Simulation summary

Task: estimate the PET-OMat-S (machine-learned potential) result for GeSi₃ (P3m1, no. 156) ((0001) plane strained biaxially by -1%).
Answer: E(ε) − E(0) 2.651 meV atom⁻¹ and direction-averaged in-plane stress σ_ip (positive for tension) -2.062 GPa

Q: What does PET-MAD-S 1.6 (machine-learned potential) give for GaHSiSr (P3m1, no. 156) ((0001) plane strained biaxially by -1%)?
A: The E(ε) − E(0) is 1.748 meV atom⁻¹ and the direction-averaged in-plane stress σ_ip (positive for tension) is -1.531 GPa.

Q: What does non-SCC DFTB (tight binding) give for zinc blende BN (uniaxially strained by +1.2% along [001])?
A: The E(ε) − E(0) is 1.754 meV atom⁻¹ and the applied uniaxial stress (σ > 0 for tension) is 7.350 GPa.

Task: estimate the SevenNet-l3i5 (machine-learned potential) result for ThCr2Si2-type LaCo2P2 (I4/mmm) (+3% biaxial strain in the (110) plane).
Answer: E(ε) − E(0) 14.59 meV atom⁻¹ and direction-averaged in-plane stress σ_ip (positive for tension) 4.763 GPa

Task: estimate the CHGNet 0.3.0 (machine-learned potential) result for RhSi₃Tb (I4mm, no. 107) ((001) in-plane biaxial strain of +1.5%, no out-of-plane cell relaxation).
Answer: E(ε) − E(0) 5.874 meV atom⁻¹ and direction-averaged in-plane stress σ_ip (positive for tension) 3.512 GPa

Q: What does non-SCC DFTB (tight binding) give for stishovite (SiO2) (P42/mnm) (-3.6% uniaxial strain along [110], other dimensions held)?
A: The E(ε) − E(0) is 24.13 meV atom⁻¹ and the applied uniaxial stress (σ > 0 for tension) is -30.39 GPa.

Q: What does PBEsol give for HgSSeZn (R3m, no. 160) ((0001) plane strained biaxially by +1%)?
A: The E(ε) − E(0) is 1.298 meV atom⁻¹ and the direction-averaged in-plane stress σ_ip (positive for tension) is 1.043 GPa.

Task: estimate the GFN1-xTB (tight binding) result for alpha-Sn (Fd-3m) (-2% uniaxial strain along [111]).
Answer: E(ε) − E(0) 3.228 meV atom⁻¹ and applied uniaxial stress (σ > 0 for tension) -1.352 GPa

Q: What does PBE give for InN₂Sc (R-3m, no. 166) (+5.4% [0001]/[1-100] shear strain)?
A: The E(ε) − E(0) is 8.466 meV atom⁻¹ and the σ_shear is 4.073 GPa.

Q: What does LDA give for a free-standing 2D crystal of MoS₄W (+1.5% in-plane biaxial strain)?
A: The E(ε) − E(0) is 6.773 meV atom⁻¹ and the mean in-plane 2D stress (positive = tensile) is 2.615 N/m.

Task: estimate the PET-MAD-S 1.6 (machine-learned potential) result for zinc-blende CdS (F-43m) (-0.75% biaxial strain in the (111) plane).
Answer: E(ε) − E(0) 0.766 meV atom⁻¹ and direction-averaged in-plane stress σ_ip (positive for tension) -0.662 GPa

Task: estimate the rSCAN result for alpha-GeTe ((0001) plane strained biaxially by +0.75%).
Answer: E(ε) − E(0) 0.841 meV atom⁻¹ and direction-averaged in-plane stress σ_ip (positive for tension) 0.683 GPa

Task: estimate the LDA result for Cd₂HgS₃ (I-4m2, no. 119) ((001) plane strained biaxially by +1%).
Answer: E(ε) − E(0) 0.634 meV atom⁻¹ and direction-averaged in-plane stress σ_ip (positive for tension) 0.469 GPa

Task: estimate the PBEsol result for Nb3Sb (Pm-3n) (-3.6% uniaxial strain along [001], other dimensions held).
Answer: E(ε) − E(0) 26.47 meV atom⁻¹ and applied uniaxial stress (σ > 0 for tension) -13.93 GPa

Task: estimate the PBE+D4 result for LiNO3 (R-3c) (+1.6% biaxial strain in the (0001) plane).
Answer: E(ε) − E(0) 1.774 meV atom⁻¹ and direction-averaged in-plane stress σ_ip (positive for tension) 1.735 GPa

Q: What does Tersoff (force field) give for BeO (P42/mnm) (+2% biaxial strain in the (001) plane)?
A: The E(ε) − E(0) is 9.300 meV atom⁻¹ and the direction-averaged in-plane stress σ_ip (positive for tension) is 8.640 GPa.

Q: What does MACE-MPA-0+D3(BJ) (machine-learned potential) give for rock-salt CaSe (Fm-3m) (+3% uniaxial strain along [001], other dimensions held)?
A: The E(ε) − E(0) is 7.818 meV atom⁻¹ and the applied uniaxial stress (σ > 0 for tension) is 3.057 GPa.

Task: estimate the LDA result for NaSbF6 (Fm-3m) (-1.5% uniaxial strain along [111]).
Answer: E(ε) − E(0) 0.149 meV atom⁻¹ and applied uniaxial stress (σ > 0 for tension) -0.156 GPa

Q: What does MACE-MPA-0 (machine-learned potential) give for BaHf₂O₆Sr (Fm-3m, no. 225) ((110) plane strained biaxially by +1.6%)?
A: The E(ε) − E(0) is 7.167 meV atom⁻¹ and the direction-averaged in-plane stress σ_ip (positive for tension) is 4.800 GPa.

Task: estimate the TPSS result for w-AlN (uniaxially strained by +0.75% along [11-20]).
Answer: E(ε) − E(0) 0.561 meV atom⁻¹ and applied uniaxial stress (σ > 0 for tension) 2.371 GPa

Q: What does LDA give for zinc blende InP (uniaxially strained by -0.5% along [111])?
A: The E(ε) − E(0) is 0.216 meV atom⁻¹ and the applied uniaxial stress (σ > 0 for tension) is -0.552 GPa.

Task: estimate the PET-OMat-S (machine-learned potential) result for MoP (P-6m2, no. 187) ((10-10) plane strained biaxially by +4.5%).
Answer: E(ε) − E(0) 77.85 meV atom⁻¹ and direction-averaged in-plane stress σ_ip (positive for tension) 17.64 GPa

Q: What does WC give for LiF (Fm-3m) (+2% biaxial strain in the (111) plane, other dimensions held)?
A: The E(ε) − E(0) is 2.935 meV atom⁻¹ and the direction-averaged in-plane stress σ_ip (positive for tension) is 3.346 GPa.

Q: What does rev-vdW-DF2 give for rock salt BaSe (uniaxially strained by -2% along [111])?
A: The E(ε) − E(0) is 1.935 meV atom⁻¹ and the applied uniaxial stress (σ > 0 for tension) is -0.815 GPa.

Q: What does PW91 give for diamond-cubic Ge (Fd-3m) (+1.5% biaxial strain in the (001) plane)?
A: The E(ε) − E(0) is 3.570 meV atom⁻¹ and the direction-averaged in-plane stress σ_ip (positive for tension) is 1.594 GPa.

Task: estimate the r2SCAN result for zinc blende BeSe (uniaxially strained by +0.75% along [111]).
Answer: E(ε) − E(0) 0.458 meV atom⁻¹ and applied uniaxial stress (σ > 0 for tension) 1.201 GPa

Q: What does rigid-ion Morse (force field) give for Mg₂O₄Si (Fd-3m, no. 227) (uniaxially strained by +2.4% along [001])?
A: The E(ε) − E(0) is 3.647 meV atom⁻¹ and the applied uniaxial stress (σ > 0 for tension) is 4.904 GPa.

Task: estimate the PBEsol result for 3C-SiC (F-43m) (+2% uniaxial strain along [001], other dimensions held).
Answer: E(ε) − E(0) 4.809 meV atom⁻¹ and applied uniaxial stress (σ > 0 for tension) 7.718 GPa

Task: estimate the GFN1-xTB (tight binding) result for wurtzite GaN (P63mc) (-1% uniaxial strain along [0001]).
Answer: E(ε) − E(0) 0.750 meV atom⁻¹ and applied uniaxial stress (σ > 0 for tension) -1.843 GPa

Q: What does PBEsol give for 3R-AlCuO₂ (+1.5% axial strain along [11-20] at fixed cross-section)?
A: The E(ε) − E(0) is 1.827 meV atom⁻¹ and the applied uniaxial stress (σ > 0 for tension) is 4.278 GPa.

Q: What does PBEsol give for CdSeTeZn (P3m1, no. 156) (+2.4% axial strain along [11-20] at fixed cross-section)?
A: The E(ε) − E(0) is 2.837 meV atom⁻¹ and the applied uniaxial stress (σ > 0 for tension) is 1.527 GPa.

Q: What does PET-OMAD-S (machine-learned potential) give for Sr2NbTiO6 (P4/mmm) (+4.5% biaxial strain in the (001) plane, other dimensions held)?
A: The E(ε) − E(0) is 60.43 meV atom⁻¹ and the direction-averaged in-plane stress σ_ip (positive for tension) is 15.51 GPa.